Crystal; Space group; Functional; Formation energy [eV/atom]
IrMn; P4/mmm; LDA; -0.2
tetragonal intermetallic Zr4TaZn3; #123; r2SCAN; -0.2